Calculated properties

MoPt$_2$Al (space group P4/mmm) / SCAN+rVV10 / DOS within ~0.2 eV of E$_F$ 0.641 states/eV per atom / ⟨v$_F$⟩ 4.644 10⁵ m/s
PON (space group I2$_1$2$_1$2$_1$), hole-type charge carriers / HSE06 with spin–orbit coupling / maximum PF/τ at 300 K 5.8 ×10¹⁰ W/(m K² s) / maximum PF/τ at 600 K 15 ×10¹⁰ W/(m K² s) / maximum PF/τ at 900 K 26 ×10¹⁰ W/(m K² s)
Ta$_4$Rh$_3$ (space group P6/mmm), (11-21) surface / r²SCAN / work function Φ 4.44 eV
Sr$_2$ZnGa$_4$Al$_3$ (space group P-4m2) / r²SCAN / interband ε$_2$ averaged over 800–2500 nm 22
Y$_2$InAs (space group Cmcm) / r2SCAN+rVV10 / modulus of rigidity 36.6 GPa / elastic modulus 93.7 GPa / transverse contraction ratio 0.28 / ρ$_{calc}$ 5.82 g/cm³ / K 70.5 GPa / universal anisotropy index A^U 1.9
C5H5N3OS (space group P21/c) / r2SCAN+rVV10 / nearest-neighbour bond length d(H–O) 1.02 angstrom / nearest-neighbour bond length d(H–N) 1.03 angstrom / nearest-neighbour bond length d(C–H) 1.09 angstrom / nearest-neighbour bond length d(C–N) 1.16 angstrom / nearest-neighbour bond length d(C–O) 1.31 angstrom / first-neighbor distance r(C–C) 1.39 angstrom
CoMn$_2$Te$_4$ (space group C2/m) / r²SCAN / density of states at the Fermi energy 0.37 per eV per atom
VNi$_3$/β-Ga$_2$O$_3$ (001) interface / r2SCAN with HSE06 band edges (remark: this method failed its lab check) / n-type Schottky barrier 0.19 eV / p-type Schottky barrier 4.00 eV
KSnSe$_2$S (space group P-1) / GGA-PBEsol (remark: doubtful) / static dielectric constant 12.9
zinc-blende Si$_{0.5}$Ge$_{0.5}$ (space group F-43m), O–P complex (O$_{\mathrm{i}}$–P$_{\mathrm{Ge}}$), an ordered alloy / r²SCAN / metastable (+/0) donor level above the valence band 0.82 eV / metastable (0/-) acceptor level above the valence band 0.57 eV
C$_3$H$_9$Br$_2$N (space group P2$_1$/c) / HSE / calculated band-gap energy 5.72 eV
Ge$_{50}$Te$_{15}$S$_{35}$ glass / r2SCAN+rVV10 (remark: a learned potential made the glass; this method failed its lab check; its conductivities tend to be low) / Allen–Feldman κ at 600 K 0.213 W m-1 K-1
BaLa$_2$O$_2$ (space group I4/mmm), on the lattice of BaY2O2 / LAK / DOS within ~0.2 eV of E$_F$ 0.908 states/eV per atom
C$_{21}$H$_{14}$BrClN$_2$ (space group P-1), vacant H site (Va$_{\mathrm{H}}$), site 2i at 0.3 0.9 0.09, in equilibrium with the phases into which the crystal would decompose / r2SCAN+rVV10 with HSE06 band edges (remark: further charges may be stable) / E$_{form}$ at the VBM (q = +1) 1.75 eV / E$_{form}$ at the VBM (q = 0) 2.31 eV / E$_{form}$ at the VBM (q = -1) 5.52 eV
Ba$_2$PtH$_2$ (space group Pnma), no spin / r²SCAN / average volume per atom 24.4 Å³ per atom
Zr$_3$Ru (space group I-42m), (210) surface / r²SCAN / work function Φ 3.75 eV
ordered Rb$_{0.5}$K$_{0.5}$NH$_2$ (space group Pm) / r2SCAN+rVV10 / hole effective mass along the a axis 0.87 m0 / hole eff. mass (b direction) 2.4 m0 / effective hole mass along the ab-plane normal 34 m0
rock-salt LiF / LAK / formation enthalpy -3.25 eV per atom [measured: formation enthalpy -616 kJ/mol, or -3.19 eV/atom (298.15 K)]
SnGe$_5$S$_2$Te$_4$ (space group Cm), -2% uniaxial strain along [100] / HSE (remark: doubtful: the cells may differ in a second way, such as a distortion that only some of them made, so their differences needn't come from the stated change) / average volume per atom 27.2 Å³ per atom
BaB$_2$HfO$_6$ (space group R-3), +2% uniaxial strain along [11-20] / GGA-PBEsol / lowest optical phonon frequency at Γ (imaginary shown as negative) 72.91 cm^-1
amorphous Co68Y19Al7B6 / r²SCAN (remark: a learned potential made the glass) / density d 6.88 g/cm³
Sr$_2$AgMoO$_6$ (space group P2$_1$/c) / r²SCAN / net magnetization 0.00 Bohr magnetons per atom
SrRh2Si2 (space group Fddd) / r²SCAN / modulus of rigidity 46.5 GPa / elastic modulus 122 GPa / transverse contraction ratio 0.32 / ρ$_{calc}$ 6.05 g/cm³ / K 106 GPa / universal anisotropy index A^U 0.78
LaIr$_3$ (space group R-3m) / r²SCAN / reflectance at 450 nm 59 % / reflectance at 550 nm 62 % / reflectance at 633 nm 65 % / reflectance at 650 nm 65 %